DFT results

Within DFT-PBEsol, ScTiRhPd in F-43m is found to have a cell volume of 252.8 Å³ and a number of atoms in the cell of 16. NiAu₂ in I4/mmm was studied in DFT-r2SCAN, where its cell volume V (Z = 2) equals 90.86 Å³. ordered Ga₀.₈Al₀.₂N in Imm2 was studied in SevenNet-0 (machine-learned potential), where its unit cell volume (20 atoms) equals 230.1 Å³ and its volume per atom equals 11.51 Å³. LaBi2O4Br in P4/mmm was studied in DFT (LDA), where its cell volume equals 140.3 Å³ and its number of formula units Z equals 1. Within PET-OMAD-S (machine-learned potential), Ti3Nb in Imm2 is found to have a unit cell volume (8 atoms) of 135.0 Å³ and a volume per atom of 16.87 Å³. FeNb₂S₆ in Cm was studied in HSE06+D3, where its cell volume equals 325.9 Å³, its number of atoms in the cell equals 18 and its volume per atom equals 18.11 Å³. Within MACE-MPA-0 (machine-learned potential), LuF₃ in P-3c1 is found to have a unit-cell volume of 263.6 Å³ and a number of formula units Z of 6. Within DFT-r2SCAN, Cu₂ZnTiSe₄ in Pmn2₁ is found to have a unit cell volume of 352.3 Å³, a number of atoms in the cell of 16 and a volume per atom of 22.02 Å³. RhPdP in P4/nmm was studied in DFT-r2SCAN, where its unit cell volume (6 atoms) equals 86.34 Å³ and its volume per atom equals 14.39 Å³. Y₄Sn₃Si₅ in C2 was studied in DFT-r2SCAN, where its conventional cell volume equals 552.5 Å³, its number of formula units Z equals 2 and its volume per atom equals 23.02 Å³. Ag₂CuGaSe₄ in I-4 was studied in DFT-r2SCAN, where its volume of the unit cell (Z = 2) equals 380.8 Å³ and its volume per atom equals 23.80 Å³. Within DFT-r2SCAN, CaEu₃Si₂O₈ in P-3m1 is found to have a volume of the conventional unit cell of 193.1 Å³, a number of atoms in the cell of 14 and a volume per atom of 13.79 Å³. Sr₂OTe in P4/nmm was studied in DFT-PBEsol, where its unit-cell volume equals 210.2 Å³ and its number of formula units Z equals 2. Within DFT-r2SCAN, ZnZrN₂ in Pna2₁ is found to have a cell volume of 216.8 Å³, a number of atoms in the cell of 16 and a volume per atom of 13.55 Å³. Within r2SCAN+SOC, Nb₃Mo₃AgAl in R3 is found to have a cell volume V (hexagonal axes, Z = 3) of 396.2 Å³. CdSnF₆ in R-3 was studied in r2SCAN+rVV10, where its cell volume V (hexagonal axes) equals 339.8 Å³, its number of atoms in the cell equals 24 and its volume per atom equals 14.16 Å³. Tl₃AsSe₃ in R3m was studied in LAK, where its unit cell volume (hexagonal axes, 21 atoms) equals 698.5 Å³. BaTb2Se4 in Pnma was studied in DFT-r2SCAN, where its cell volume (Z = 4) equals 820.1 Å³. Within HSEsol, TlSiP in R3m is found to have a cell volume V (hexagonal axes, 18 atoms) of 430.1 Å³. RbCsAg3AuSb2 in Cm was studied in HISS+SOC, where its unit cell volume equals 620.8 Å³ and its number of atoms in the cell equals 16. In3Se3S in P-3m1 was studied in r2SCAN+rVV10, where its volume of the unit cell equals 385.1 Å³ and its number of atoms in the cell equals 14. Within DFT-r2SCAN, Tl2CdSnO6 in R3 is found to have a cell volume (hexagonal axes) of 407.7 Å³, a number of formula units Z of 3 and a volume per atom of 13.59 Å³. ordered MoAs₀.₄P₀.₆ in P-6m2 was studied in DFT-r2SCAN, where its unit-cell volume equals 150.8 Å³ and its number of atoms in the cell equals 10. Sr in Im-3m was studied in DFT (LDA), where its unit-cell volume (2 atoms) equals 95.59 Å³.